First-principles data

compound, symmetry, method, result
hcp Zn, -, LDA, unit cell volume 27.29 Å³; number of atoms in the cell 2
YSc3B8, P6/mmm, r²SCAN, unit cell volume (Z = 1) 127.7 Å³
Nb2AlC MAX phase, P63/mmc, optB86b-vdW, unit cell volume 116.1 Å³; number of atoms in the cell 8
NaBC, P63/mmc, LDA, unit cell volume 54.62 Å³; number of atoms in the cell 6
Pt3Ag2, P-3m1, WC, unit cell volume 78.55 Å³; number of formula units Z 1; volume per atom 15.71 Å³
TiV2Ga4, I4/mmm, r²SCAN, unit cell volume (14 atoms) 205.2 Å³
YGa4AlP6, P3m1, vdW-DF3-opt1, unit cell volume 261.4 Å³; number of atoms in the cell 12; volume per atom 21.79 Å³
RuAl2, I4/mmm, vdW-DF-C09, unit cell volume 83.49 Å³; number of atoms in the cell 6; volume per atom 13.91 Å³